Calculated properties

According to r²SCAN, intermetallic VCo$_2$Ni in #166 has a site moments (Co) of 1.13 μB and a site moments (Ni) of 0.22 μB.

At the r²SCAN with HSE06 band edges level, N on O's site in Ba2LaSbO6 in R-3 shows a unpaired electrons (charge +3) of 0.00, a unpaired electrons (charge +2) of 1, a unpaired electrons (charge 0) of 1 and a unpaired electrons (charge -1) of 0.00.

At the r²SCAN+rVV10 with HSE06 band edges level, V$_{\mathrm{Se}}$ in ordered Mg$_{0.5}$Zn$_{0.5}$Se in #8 (site at 0.93 0 0.32, multiplicity 2, Wyckoff letter a) shows a zero phonon line (electron capture at charge +1) of 1.72 eV, a relaxation energy (electron capture at charge +1) of 1.32 eV, a mean phonon energy (electron capture at charge +1) of 11 meV, a lower bound on the Huang Rhys factor (electron capture at charge +1) of 115.1 and a classical barrier to nonradiative capture (electron capture at charge +1) of 0.03 eV.

At the r²SCAN level, the strontium iridium fluoride SrIrF$_6$ in #148 shows an elastic constant (C15) of -6.6 GPa.

At the r²SCAN level, the calcium scandium sulfide CaSc$_3$S$_4$ in #65 shows an elastic constant (C44) of 42.1 GPa, an elastic constant (C55) of 95.6 GPa and an elastic constant (C66) of 42.7 GPa.

According to r²SCAN, Tb2OS2 in P21/c has a rms displacement along one axis at 298 K (Tb) of 0.075 Å, a rms displacement along one axis at 298 K (O) of 0.078 Å and a rms displacement along one axis at 298 K (S) of 0.085 Å.

At the r²SCAN + SOC level, free holes in strontium scandium aluminum sulfide Sr2ScAlS5 in Cmc21, orthorhombic shows a highest power factor over relaxation time (300 K) of 6.0 ×10¹⁰ W/(m K² s), a highest power factor over relaxation time (600 K) of 15 ×10¹⁰ W/(m K² s) and a highest power factor over relaxation time (900 K) of 24 ×10¹⁰ W/(m K² s).

At the r²SCAN level, intermetallic LaPdCuSn$_2$ in #129 shows a states at Fermi level with spin-orbit coupling of 0.41 per eV per atom.

According to r²SCAN+U, Ga4V2O9 in P-3c1 (at 600 K) has a frequency below which heat is carried in 100 nm grains (50%) of 98 cm-1 and a frequency below which heat is carried in 100 nm grains (90%) of 259 cm-1.

At the r²SCAN+D3(BJ) level, BSeF in #160 shows a lowest optical phonon at the zone centre (negative if imaginary) of 211.7 cm⁻¹.

At the r²SCAN level, the barium zinc gallium germanide Ba$_2$ZnGa$_3$Ge$_4$ in #115 shows a unscreened plasma energy of free electrons of 5.00 eV, a least unscreened plasma energy over polarisations of 1.20 eV, a lowest plasmon of 12.26 eV, a sunlight absorbed by an opaque piece of 41 %, a daylight through a 10 nm film of 17 % and a width of hyperbolic range of 0.45 eV.

According to r²SCAN, intermetallic CaSc$_2$Cu$_3$ in #123 has a wavelength (dip in reflectance) of 450 nm and a reflectance (dip in reflectance) of 33 %.

At the r²SCAN+rVV10 level, the sodium indium chloride Na$_2$InCl$_5$ in #63 shows a quadrupole coupling size (In) of 283 MHz and a highest NQR line (In) of 47.2 MHz.

At the r²SCAN level, intermetallic Mg$_5$ZnGa in #123 shows a volume of 21.0 Å³/atom.

At the r²SCAN level, PbPu(HF2)2F4 in C2/m shows a volume of 14.4 Å³/atom.

At the a dielectric-dependent hybrid + SOC level, a PbZr$_{0.25}$Hf$_{0.75}$O$_3$/Sr$_{0.5}$Pb$_{0.5}$SnO$_3$ heterostructure (substrate: Sr$_{0.5}$Pb$_{0.5}$SnO$_3$(001)) (remark: this method failed a lab check: barrier for electrons) shows an electron barrier from the first layer into the second of -0.566 eV.

At the r²SCAN+rVV10 level, CsK3Se2 in Pmc21 shows a field gradient Vzz (Cs) of 6.27 ×10²¹ V/m², a field gradient's asymmetry (Cs) of 0.09, a quadrupole coupling size (Cs) of 0.520 MHz and a highest NQR line (Cs) of 0.111 MHz.

At the r²SCAN level, V2MoO8 in C2/m shows a quadrupole coupling size (Mo) of 3.46 MHz and a highest NQR line (Mo) of 0.984 MHz.

At the r²SCAN level, ordered Mg$_{0.5}$Zn$_{0.5}$O in #33 shows a band gap's slope at 300 K of -0.61 meV/K, a band gap's zero point shift of -400 meV, a band gap's shift at 300 K of -499 meV, a band gap's change from 0 to 300 K of -99 meV and a mean electronic permittivity of 3.40.

According to r²SCAN, intermetallic VRhPtZn in #99 has a largest spin moment within a sphere of 1.05 μB.

At the r²SCAN+rVV10 shifted to the HSE06 gap level, Tl$_2$USb$_2$S$_6$ in #2 shows a refractive index at 589 nm (nearly perpendicular to the ab plane) of 2.62, a refractive index at 589 nm (at 38° from a) of 2.88 and a refractive index at 589 nm (at 8° from b) of 2.92.

At the r²SCAN shifted to the HSE06 gap level, K2Na3P3O10 in C2/c shows a refractive index at long wavelengths of 1.52, an electronic permittivity of 2.30, a refractive index at 589 nm of 1.53, a birefringence at long wavelengths of 0.019, a birefringence at 589 nm of 0.020 and a Abbe number of 80.

At the r²SCAN level, intermetallic W$_4$Ni$_3$ in #191 shows a bulk modulus of 297 GPa.

At the HSE06 + SOC level, electrons in the conduction band of magnesium nitride Mg$_3$N$_2$ in #167 shows a highest power factor over relaxation time (300 K) of 1.9 ×10¹⁰ W/(m K² s), a highest power factor over relaxation time (600 K) of 5.2 ×10¹⁰ W/(m K² s) and a highest power factor over relaxation time (900 K) of 9.4 ×10¹⁰ W/(m K² s).